| Formula | Symmetry | Theory | Remark | Result |
|---|---|---|---|---|
| Mn<sub>3</sub>Ga<sub>2</sub>Al | Cmmm | HSE06 | doubtful | unit cell volume 193.1 Å³; number of formula units Z 2; volume per atom 16.10 Å³ |
| Fe<sub>8</sub>Co<sub>16</sub>Sn<sub>7</sub>P | Fm-3m | r2SCAN | - | unit cell volume 1661 Å³; number of formula units Z 4 |
| BaSr<sub>2</sub>Sb<sub>2</sub> | P-3m1 | r2SCAN | doubtful: two programs disagree under PBEsol | unit cell volume 215.2 Å³; number of formula units Z 1; volume per atom 43.03 Å³ |
| NbMoWReSe<sub>8</sub> | Pmm2 | HSE06+D3(BJ) | - | unit cell volume (Z = 1) 224.9 Å³ |
| Ru<sub>2</sub>AlGa | P4/mmm | PBEsol | - | unit cell volume 53.01 Å³; number of formula units Z 1 |
| NaCu4Bi2 | R-3m | PBE | - | unit cell volume (hexagonal axes) 435.0 Å³; number of formula units Z 3 |
| Y<sub>5</sub>Mo<sub>2</sub>S<sub>12</sub> | C2/m | r2SCAN | - | unit cell volume (38 atoms) 865.0 Å³ |
| BaPtBi | P63/mmc | r2SCAN+rVV10 | - | unit cell volume (Z = 2) 185.2 Å³; volume per atom 30.86 Å³ |
| Ga<sub>2</sub>AlN<sub>3</sub> | P3m1 | SevenNet-l3i5 (machine-learned potential) | - | unit cell volume 68.16 Å³; number of atoms in the cell 6 |
| SrCdBi<sub>2</sub> | I4/mmm | r2SCAN+rVV10 | - | unit cell volume 495.2 Å³; number of formula units Z 4 |
| SnMoTe4 | P-6m2 | rVV10 | - | unit cell volume (6 atoms) 177.2 Å³ |
| ScBiO<sub>3</sub> | Pm-3m | PBEsol | - | unit cell volume 65.34 Å³; number of formula units Z 1; volume per atom 13.07 Å³ |